DFT results

orthorhombic Tl2PdI2Cl2 (Pmm2, orthorhombic) was studied in r2SCAN+rVV10, where its energy above the convex hull equals 60 meV per atom, its cohesion energy equals 2.85 eV/atom, its density ρ equals 5.80 g cm⁻³ and its formation energy per atom including spin-orbit coupling equals -0.696 eV/atom.
Within r2SCAN+rVV10, orthorhombic Ag2SnTe2S (Cmc21, orthorhombic) is found to have a m*_DOS,e of 0.08 mₑ, a hole DOS mass of 1.63 mₑ, a minimum CB to CB+1 separation ΔE_min around the CBM of 0.77 eV, an electron effective mass in the lightest direction of 0.06 mₑ, an effective electron mass m_n* in the direction of largest mass of 0.15 mₑ and an absolute CBM offset between spin channels of 0.00 eV.
Within r2SCAN+rVV10 with HSE06 band edges, a vacant Ag site in tetragonal YAgTe2 (P-421m, tetragonal) (optimal growth conditions for forming the defect) is found to have a formation energy at the VBM for charge state 0 of 0.77 eV and a formation energy at the VBM for charge state -1 of 0.79 eV.
Within r2SCAN+rVV10, La4RhPTe2 (P2/m) is found to have a product of resistivity and electron mean free path along the least favourable axis of 52.5 ×10⁻¹⁶ Ω m².
Within r2SCAN, monoclinic HfZr2Pd4P4 (Pm, monoclinic) is found to have a stiffness matrix element C44 of 75.2 GPa, a stiffness matrix element C55 of 58.5 GPa, a stiffness matrix element C66 of 88.7 GPa, a stiffness matrix element C15 of 0.3 GPa, a stiffness matrix element C25 of -2.6 GPa and a stiffness matrix element C35 of 8.4 GPa.
Within r2SCAN+SOC, free carriers (electrons) in trigonal Ag2Hf(PO4)2 (P-3, trigonal) is found to have a largest ratio of power factor to scattering time at 300 K of 3.2 ×10¹⁰ W/(m K² s), a largest ratio of power factor to scattering time at 600 K of 8.5 ×10¹⁰ W/(m K² s) and a largest ratio of power factor to scattering time at 900 K of 15 ×10¹⁰ W/(m K² s).
CrSBr(001) deposited on CaMgC2O6(10-11) was studied in r2SCAN+rVV10, where its work of separation per unit area equals 0.20 J/m^2, its minimum distance across the interface d_min equals 3.07 angstrom and its interface dipole potential equals -0.17 eV.
amorphous Si63Zn19Ti18 oxide was studied in r2SCAN+rVV10 (remark: a learned potential made the glass; this method failed its lab check; its conductivities tend to be low), where its thermal conductivity (Allen-Feldman, 100 K) equals 0.416 W m⁻¹ K⁻¹, its thermal conductivity (Allen-Feldman, 150 K) equals 0.557 W m⁻¹ K⁻¹, its thermal conductivity (Allen-Feldman, 200 K) equals 0.653 W m⁻¹ K⁻¹, its thermal conductivity (Allen-Feldman, 250 K) equals 0.722 W m⁻¹ K⁻¹, its thermal conductivity (Allen-Feldman, 400 K) equals 0.847 W m⁻¹ K⁻¹ and its thermal conductivity (Allen-Feldman, 500 K) equals 0.892 W m⁻¹ K⁻¹.
Within r2SCAN+rVV10, monoclinic Tl3Mn2ZrTe6 (C2/m, monoclinic) is found to have a magnetic moment per atom of 0.77 μ_B/atom.
cubic TaFeCoGa (F-43m, cubic) was studied in r2SCAN, where its number of electrons in occupied 5d states per Ta atom equals 4.1, its occupied Ta 5d band centre relative to E_F equals -3.15 eV, its number of electrons in occupied 3d states per Fe atom equals 6.9, its occupied Fe 3d band centre relative to E_F equals -2.03 eV, its number of electrons in occupied 3d states per Co atom equals 7.8 and its occupied Co 3d band centre relative to E_F equals -2.60 eV.
orthorhombic Y4RhGa3 (Pmm2, orthorhombic) was studied in r2SCAN, where its density ρ equals 5.97 g cm⁻³, its energy above the lowest-energy combination of other phases equals 39 meV per atom, its cohesion energy equals 4.56 eV/atom and its D(E_F) equals 0.87 per eV per atom.
Within r2SCAN+U+rVV10, O1-CoO2 is found to have a V_zz(Co) of 12.3 ×10²¹ V/m², a η_Q(Co) of 0.86, a magnitude of e²qQ/h at the Co site of 125 MHz, a highest zero-field quadrupole resonance frequency of the Co nuclei of 24.6 MHz, a V_zz(O) of -2.57 ×10²¹ V/m² and a η_Q(O) of 0.01.
Within r2SCAN, La2CdSi2 (P4/mbm) is found to have a V_zz(Si) of -3.85 ×10²¹ V/m² and a η_Q(Si) of 0.10.
Within r2SCAN, A15 V3Ir (Pm-3n, cubic) is found to have an electron–phonon mass-enhancement parameter λ of 0.23, a proportion of the total e-ph coupling strength λ carried by the three lowest-lying branches of 10 %, a superconducting transition temperature of 0.00 K, a superconducting critical temperature T_c (anisotropic calculation) of 0.00 K, an electronic specific heat coefficient γ including electron-phonon enhancement of 4.8 mJ/(K² mol of formula units) and a density of states at the Fermi level for both spins of 0.42 per eV per atom. In the lab, V3Ir (Pm-3n) shows a superconducting temperature of 1.7 K (A15).
orthorhombic Cs2SrPu2O7 (Aem2, orthorhombic) was studied in r2SCAN+U, where its magnetic moment per atom equals 0.00 μ_B/atom.
Within HSE06+SOC, monoclinic AgInGa4Te8 (C2, monoclinic) is found to have an intrinsic S at T = 600 K (DOS scattering model) of -571 μV/K and an intrinsic S at T = 900 K (DOS scattering model) of -416 μV/K.